Tl₃Ho₂ScSe₆ (C2/m, #12) was studied in r²SCAN+rVV10 shifted to the HSE06 gap, where its refractive index at 589 nm for light polarized along a equals 3.03, its refractive index nb at 589 nm equals 3.03 and its n(589 nm, E ⊥ ab) equals 3.21.

Co₃TeI₇ (P1, #1) was studied in r²SCAN+U+rVV10 shifted to the HSE06 gap, where its refractive index n at 46° from [100] (λ = 589 nm) equals 2.39, its refractive index n at 44° from [100] (λ = 589 nm) equals 2.40 and its refractive index n for 589 nm light polarised at 41° to the c axis equals 2.63.